DFT results

[DFT (r2SCAN)] WNb₃Ta₄ (space group P4/mmm, tetragonal): unit cell volume (Z = 1) = 141.8 Å³
[GFN1-xTB (tight binding)] B20 cobalt monosilicide: unit cell volume = 91.91 Å³, number of formula units Z = 4, volume per atom = 11.49 Å³
[GFN1-xTB (tight binding)] PtSnZr₂S₈ (space group C2/m, monoclinic) (remark: doubtful: it relaxed to a cell whose proportions differ from the given one's by over 8%): conventional cell volume (24 atoms) = 456.7 Å³
[DFT-LDA] GePtO4 (space group I41md): volume of the unit cell = 235.3 Å³, number of formula units Z = 4